Q: What does r2SCAN give for Nb₄CoPt₃ [Pmm2, #25]?
A: The mean atomic volume is 15.9 A^3/atom.

Q: What does r2SCAN+rVV10 give for Ca₄Se₃S [P2/c, #13]?
A: The mean atomic volume is 25.0 A^3/atom.

Q: What does r2SCAN give for NiPt₂Ge₃ [C2/m, #12]?
A: The mean atomic volume is 16.0 A^3/atom.

Q: What does r2SCAN give for Ca₂Cu₅Ga₅ [Pmmm, #47]?
A: The mean atomic volume is 16.3 A^3/atom.